Computed values

[DFT (r2SCAN)] tetragonal RaAgO₂ (radium silver oxide) (space group P4/mmm): plasma energy = 4.11 eV, RMS Fermi velocity = 8.71 ×10⁵ m/s, ρλ = 25.4 ×10⁻¹⁶ Ω m², smallest intraband plasma frequency = 0.29 eV, maximum plasma frequency = 5.03 eV, ρλ product along the best axis = 16.9 ×10⁻¹⁶ Ω m²
[DFT (r2SCAN)] AlTi4S8 (space group F-43m): plasma energy = 0.85 eV, RMS Fermi velocity = 1.75 ×10⁵ m/s, ρλ = 123 ×10⁻¹⁶ Ω m²